Computed values

We ran r2SCAN meta-GGA on a randomly substituted solid solution of V<sub>3</sub>Ge<sub>0.5</sub>Ga<sub>0.5</sub> (#223) and found that its mean abs. μ<sub>spin</sub> in V spheres is 0.88 μB.
We ran r2SCAN+U on a randomly substituted solid solution of LaTi<sub>x</sub>Ga<sub>1−x</sub>O<sub>3</sub> (x = 0.5) (#62) and found that its mean abs. μ<sub>spin</sub> in Ti spheres is 0.65 μB.